DFT-r2SCAN gives ZnSc2Se4 (space group Fd-3m) (at 600 K) a frequency below which heat is carried in 100 nm grains (50%) of 52 cm-1 and a frequency below which heat is carried in 100 nm grains (90%) of 141 cm-1.

DFT-r2SCAN gives the Sr-Au-Sn compound Sr12Au6Sn (space group Im-3) a bulk modulus of 24 GPa.